Simulation summary

Li3UF6 (Cmcm), compare: mixture
functional: LDA against the same mixture relaxed again
formation energy with respect to competing phases (LDA): 49 meV per atom

Hf15Ti47TaSi (Pm), compare: mixture
functional: LDA against the same mixture relaxed again
formation energy with respect to competing phases (LDA): 54 meV per atom